crystal  symmetry  theory  result
NbCo4Ga  F-43m, #216  r²SCAN  Vzz at the Nb nucleus 0.00 ×10²¹ V/m²; Vzz at the Co nucleus -5.53 ×10²¹ V/m²; EFG asymmetry parameter η at the Co site 0.00; Co quadrupolar coupling magnitude 56.1 MHz; highest Co NQR frequency 12.0 MHz; Vzz at the Ga nucleus 0.00 ×10²¹ V/m²
LaNiSb2  P4/nmm, #129  r²SCAN  Vzz at the La nucleus -2.51 ×10²¹ V/m²; EFG asymmetry parameter η at the La site 0.00; La quadrupolar coupling magnitude 12.5 MHz; highest La NQR frequency 2.68 MHz; Vzz at the Ni nucleus 0.70 ×10²¹ V/m²; EFG asymmetry parameter η at the Ni site 0.00
NiRh2Pd2  P-3m1, #164  r²SCAN  Vzz at the Ni nucleus -1.86 ×10²¹ V/m²; EFG asymmetry parameter η at the Ni site 0.00; Ni quadrupolar coupling magnitude 7.30 MHz; highest Ni NQR frequency 3.65 MHz; Vzz at the Pd nucleus 4.17 ×10²¹ V/m²; EFG asymmetry parameter η at the Pd site 0.00
HgC4N2H4Br2  Imma, #74  r²SCAN+rVV10  Vzz at the N nucleus -8.38 ×10²¹ V/m²; N quadrupolar coupling magnitude 4.14 MHz; highest N NQR frequency 3.29 MHz; Vzz at the Br nucleus -19.7 ×10²¹ V/m²; EFG asymmetry parameter η at the Br site 0.24
C9H10AgClN6O4  P-1, #2  r²SCAN+rVV10  Vzz at the Ag nucleus -14.4 ×10²¹ V/m²; EFG asymmetry parameter η at the Ag site 0.05; Vzz at the Cl nucleus -0.156 ×10²¹ V/m²; EFG asymmetry parameter η at the Cl site 0.91; Cl quadrupolar coupling magnitude 0.308 MHz; highest Cl NQR frequency 0.174 MHz
ordered Ba0.25Sr0.75Au  Im-3m, #229  r²SCAN  Vzz at the Ba nucleus 0.00 ×10²¹ V/m²; Vzz at the Sr nucleus 1.48 ×10²¹ V/m²; EFG asymmetry parameter η at the Sr site 0.00; Sr quadrupolar coupling magnitude 10.9 MHz; highest Sr NQR frequency 1.81 MHz
CrV2O6  P-1, #2  r²SCAN+U  Vzz at the Cr nucleus 2.90 ×10²¹ V/m²; EFG asymmetry parameter η at the Cr site 0.90; Cr quadrupolar coupling magnitude 10.5 MHz; highest Cr NQR frequency 5.92 MHz
Ba2RuAuN  P4/mmm  r²SCAN+rVV10  Vzz at the Ba nucleus -21.8 ×10²¹ V/m²; EFG asymmetry parameter η at the Ba site 0.10; Ba quadrupolar coupling magnitude 124 MHz; highest Ba NQR frequency 62.3 MHz; Vzz at the Ru nucleus -27.2 ×10²¹ V/m²; EFG asymmetry parameter η at the Ru site 0.00
GdPd2Ga  Pnma  r²SCAN  Vzz at the Gd nucleus 7.65 ×10²¹ V/m²; EFG asymmetry parameter η at the Gd site 0.55; Gd quadrupolar coupling magnitude 235 MHz; highest Gd NQR frequency 123 MHz; Vzz at the Pd nucleus -6.47 ×10²¹ V/m²; EFG asymmetry parameter η at the Pd site 0.81
CuScTe2  R3m, #160  r²SCAN+rVV10  Vzz at the Cu nucleus 0.41 ×10²¹ V/m²; EFG asymmetry parameter η at the Cu site 0.00; Cu quadrupolar coupling magnitude 2.16 MHz; highest Cu NQR frequency 1.08 MHz; Vzz at the Sc nucleus -1.58 ×10²¹ V/m²; EFG asymmetry parameter η at the Sc site 0.00
TiRuSb  Pnma, #62  r²SCAN  Vzz at the Ti nucleus 1.66 ×10²¹ V/m²; EFG asymmetry parameter η at the Ti site 0.98; Ti quadrupolar coupling magnitude 9.90 MHz; highest Ti NQR frequency 1.90 MHz; Vzz at the Ru nucleus -4.06 ×10²¹ V/m²; EFG asymmetry parameter η at the Ru site 0.81
CuCr2PuO8  Cmmm, #65  r²SCAN+U  Vzz at the Cu nucleus -6.85 ×10²¹ V/m²; EFG asymmetry parameter η at the Cu site 0.00; Cu quadrupolar coupling magnitude 36.4 MHz; highest Cu NQR frequency 18.2 MHz; Vzz at the Cr nucleus -4.37 ×10²¹ V/m²; EFG asymmetry parameter η at the Cr site 0.79